Computed values

trigonal CaScInCl6 (space group P-31c, no. 163) by r2SCAN+rVV10 → conduction-band density-of-states effective mass 5.1 m_e, effective density of states in the conduction band at room temperature 2.9e+20 cm⁻³, CB1–CB2 separation 0.00 eV, hole effective mass m_h* 0.93 m_e, m*_DOS,h 0.89 m_e, effective density of states in the valence band at room temperature 2.1e+19 cm⁻³
Sr3Bi2Te2S4 (space group R-3m) by r2SCAN+rVV10 → conduction-band density-of-states effective mass 0.33 m_e, effective density of states in the conduction band at room temperature 4.8e+18 cm⁻³, CB1–CB2 separation 0.19 eV, hole effective mass m_h* 1.5 m_e, m*_DOS,h 1.2 m_e, effective density of states in the valence band at room temperature 3.2e+19 cm⁻³
trigonal SrGeSeO6 (space group P-31c, no. 163) by r²SCAN → conduction-band density-of-states effective mass 0.61 m_e, effective density of states in the conduction band at room temperature 1.2e+19 cm⁻³, CB1–CB2 separation 0.38 eV, hole effective mass m_h* 8.8 m_e, m*_DOS,h 18 m_e, effective density of states in the valence band at room temperature 1.9e+21 cm⁻³
LiTlGeF6 (space group P312) by r²SCAN → conduction-band density-of-states effective mass 2.0 m_e, effective density of states in the conduction band at room temperature 7e+19 cm⁻³, CB1–CB2 separation 1.48 eV, hole effective mass m_h* 1.5 m_e, m*_DOS,h 2.3 m_e, effective density of states in the valence band at room temperature 9e+19 cm⁻³
monoclinic CsCoRuCl6 (space group C2, no. 5) by r2SCAN+U+rVV10 → conduction-band density-of-states effective mass 11 m_e, effective density of states in the conduction band at room temperature 9.2e+20 cm⁻³, energy of the next same-spin conduction band above the lowest conduction band 1.28 eV, hole effective mass m_h* 12 m_e, m*_DOS,h 8.7 m_e, effective density of states in the valence band at room temperature 6.5e+20 cm⁻³
monoclinic Mg5CdO6 (space group C2/m, no. 12) by r²SCAN → conduction-band density-of-states effective mass 0.34 m_e, effective density of states in the conduction band at room temperature 5e+18 cm⁻³, CB1–CB2 separation 3.53 eV, hole effective mass m_h* 1.3 m_e, m*_DOS,h 1.7 m_e, effective density of states in the valence band at room temperature 5.7e+19 cm⁻³
monoclinic C10H14Cl2N10O (space group P2/c, no. 13) by r2SCAN+rVV10 → conduction-band density-of-states effective mass 6.6 m_e, effective density of states in the conduction band at room temperature 4.3e+20 cm⁻³, CB1–CB2 separation 0.00 eV, hole effective mass m_h* 5.8 m_e, m*_DOS,h 8.4 m_e, effective density of states in the valence band at room temperature 6.1e+20 cm⁻³
monoclinic C8H20N2O9 (space group C2/c, no. 15) by r2SCAN+rVV10 → conduction-band density-of-states effective mass 12 m_e, effective density of states in the conduction band at room temperature 1e+21 cm⁻³, CB1–CB2 separation 0.00 eV, hole effective mass m_h* 5.5 m_e, m*_DOS,h 13 m_e, effective density of states in the valence band at room temperature 1.1e+21 cm⁻³
monoclinic Na3Cu(CO3)(PO4) (space group P21/m, no. 11) by r²SCAN → conduction-band density-of-states effective mass 10 m_e, effective density of states in the conduction band at room temperature 8.5e+20 cm⁻³, energy of the next same-spin conduction band above the lowest conduction band 0.08 eV, hole effective mass m_h* 6.2 m_e, m*_DOS,h 6.2 m_e, effective density of states in the valence band at room temperature 3.9e+20 cm⁻³
cubic trisilicon octachloride (Si3Cl8) (space group F-43c, no. 219) by r2SCAN+rVV10 → conduction-band density-of-states effective mass 13 m_e, effective density of states in the conduction band at room temperature 1.1e+21 cm⁻³, CB1–CB2 separation 0.00 eV, hole effective mass m_h* 39 m_e, m*_DOS,h 26 m_e, effective density of states in the valence band at room temperature 3.4e+21 cm⁻³
tetragonal K2PtI2Br4 (space group I4/mmm, no. 139) by r2SCAN+rVV10 → conduction-band density-of-states effective mass 0.50 m_e, effective density of states in the conduction band at room temperature 8.9e+18 cm⁻³, CB1–CB2 separation 1.17 eV, hole effective mass m_h* 1.0 m_e, m*_DOS,h 3.0 m_e, effective density of states in the valence band at room temperature 1.3e+20 cm⁻³
monoclinic C6H10N18O4 (space group P21/c, no. 14) by r2SCAN+rVV10 → conduction-band density-of-states effective mass 15 m_e, effective density of states in the conduction band at room temperature 1.4e+21 cm⁻³, CB1–CB2 separation 0.00 eV, hole effective mass m_h* 5.5 m_e, m*_DOS,h 7.8 m_e, effective density of states in the valence band at room temperature 5.4e+20 cm⁻³
monoclinic AsP2BrO8 (space group C2/m, no. 12) by r²SCAN → conduction-band density-of-states effective mass 1.3 m_e, effective density of states in the conduction band at room temperature 3.8e+19 cm⁻³, CB1–CB2 separation 1.86 eV, hole effective mass m_h* 4.8 m_e, m*_DOS,h 5.1 m_e, effective density of states in the valence band at room temperature 2.8e+20 cm⁻³
orthorhombic Sr3Se2S (space group Immm, no. 71) by r2SCAN+rVV10 → conduction-band density-of-states effective mass 0.95 m_e, effective density of states in the conduction band at room temperature 2.3e+19 cm⁻³, CB1–CB2 separation 0.62 eV, hole effective mass m_h* 0.84 m_e, m*_DOS,h 1.1 m_e, effective density of states in the valence band at room temperature 2.8e+19 cm⁻³
rhombohedral KNaCa2Br6 (space group R3, no. 146) by r2SCAN+rVV10 → conduction-band density-of-states effective mass 0.37 m_e, effective density of states in the conduction band at room temperature 5.6e+18 cm⁻³, CB1–CB2 separation 0.58 eV, hole effective mass m_h* 5.0 m_e, m*_DOS,h 4.7 m_e, effective density of states in the valence band at room temperature 2.6e+20 cm⁻³
rhombohedral Mg2TeI2 (space group R-3m, no. 166) by r2SCAN+rVV10 → conduction-band density-of-states effective mass 0.93 m_e, effective density of states in the conduction band at room temperature 2.2e+19 cm⁻³, CB1–CB2 separation 1.84 eV, hole effective mass m_h* 1.1 m_e, m*_DOS,h 3.1 m_e, effective density of states in the valence band at room temperature 1.4e+20 cm⁻³